Computed values

| Crystal | Symmetry | Theory | Result |
|---|---|---|---|
| Pt3Cd2 | No. 12 | vdW-DF3-opt2 | conventional cell volume (10 atoms) 166.7 Å³ |
| KSc2AgS4 | No. 10 | PET-MAD-S 1.6 (machine-learned potential) | unit cell volume (Z = 1) 171.4 Å³ |
| TaMo2 | No. 129 | EAM (force field) | cell volume V (Z = 2) 97.75 Å³ |
| Rb2In2(Te4O10)(TeO3)2 | P-1 | r²SCAN0 | volume of the unit cell 458.1 Å³; number of formula units Z 1 |
| Ta2Ru5SnB2 | No. 127 | DFT-PBE | volume of the unit cell (20 atoms) 271.0 Å³ |
| ZrNH | No. 216 | DFT (r2SCAN) | conventional cell volume 125.6 Å³; number of formula units Z 4 |
| NiMnI4 | No. 166 | r²SCAN+rVV10 | unit-cell volume (hexagonal axes) 562.7 Å³; number of formula units Z 3 |
| SrHfF6 | No. 166 | DFT (r2SCAN) | conventional cell volume (hexagonal axes) 337.7 Å³; number of atoms in the cell 24; volume per atom 14.07 Å³ |
| MgSnO3 (magnesium metastannate) | No. 99 | DFT (LDA) | volume of the unit cell 67.11 Å³; number of formula units Z 1 |
| YMn4Ga8 | No. 139 | DFT-PBE | unit cell volume 403.5 Å³; number of atoms in the cell 26 |
| InGaS3 | R32 | DFT-PBE | cell volume (hexagonal axes) 623.5 Å³; number of formula units Z 6; volume per atom 20.78 Å³ |
| AlB2 (aluminum diboride) | No. 191 | DFT-PBEsol | cell volume 25.43 Å³; number of atoms in the cell 3 |